{"compound": "Ta3Ag2(110) slab", "space_group": "I4/mmm", "system": "4.7 Å thick film", "method": "DFT-PBEsol", "electron work function [eV]": 4.50}